Simulation summary

crystal & space group & case & functional & result \\
\hline
C$_2$H$_7$GdO$_8$S & P$\bar{1}$ & - & r2SCAN+rVV10 shifted to the HSE06 gap & onset of direct absorption at 1 per μm 6.86 eV; computed onset above band gap 0.09 eV; onset of direct absorption at 10 per μm 7.75 eV; direct absorption at 589 nm 0.00 per μm; efficiency of an ideal solar cell 0.5 μm thick by direct absorption 0.0 % \\
intermetallic Ba$_2$Mg$_{12}$Zn$_5$ & R$\bar{3}$m & - & DFT (r2SCAN) & permittivity at 633 nm (ε1) -21; permittivity at 633 nm (ε2) 21 \\
Rb$_2$Te$_2$O$_7$ & Pbam & - & DFT (r2SCAN) & volume 15 Å³/atom \\
MoTeO6 & R-3 & electrons & r2SCAN + SOC & Seebeck coefficient at 900 K (doping 1e+18 per cm³) -707 μV/K; Seebeck coefficient at 900 K (doping 1e+19 per cm³) -509 μV/K; Seebeck coefficient at 900 K (doping 1e+20 per cm³) -314 μV/K; Seebeck coefficient at 900 K (doping 1e+21 per cm³) -140 μV/K \\
AsPoBr & P3m1 & - & r2SCAN+rVV10 & formation energy -0.2 eV/atom \\
intermetallic La$_3$MgPd$_{12}$ & P4/mmm & - & DFT (r2SCAN) & states at the Fermi level 0.47 per eV per atom \\
intermetallic RuRhAl$_2$(110) & Fm$\bar{3}$m & thickness t = 4.2 Å & HSEsol & computed band gap 0.0 eV \\
Pa$_3$NpN$_7$ (protactinium neptunium nitride) & Cmcm & - & DFT (r2SCAN) & electrons per atom (filled shells, Np 5f) 3.8; band centre from the valence band top (filled shells, Np 5f) -1.27 eV; electrons per atom (filled shells, N 2p) 3.7; band centre from the valence band top (filled shells, N 2p) -2.42 eV \\
Na$_2$UV$_2$O$_6$ (sodium uranium vanadium oxide) & C2/m & - & r2SCAN+U & nearest neighbours (V–O) 2.07 Å; nearest neighbours (U–O) 2.16 Å; nearest neighbours (Na–O) 2.32 Å \\
La$_6$As$_5$S & C2/m & - & r2SCAN+rVV10 & interband ε2 (0.5 eV) 0.53; interband ε2 (0.75 eV) 0.16; interband ε2 (1 eV) 0.07; interband ε2 (1.25 eV) 0.61; interband ε2 (1.5 eV) 3.6; interband ε2 (2 eV) 7.6 \\
intermetallic Mn$_2$PdAu$_9$ & P4/mmm & - & DFT (r2SCAN) & computed band gap with spin-orbit coupling 0.00 eV \\
P63/mmc BN(0001) on I-42d CuGaSe2(110), fit 3 & - & - & r2SCAN+rVV10 & work of separation 0.250 J/m²; shortest distance across 3.28 Å; interface dipole -0.116 eV \\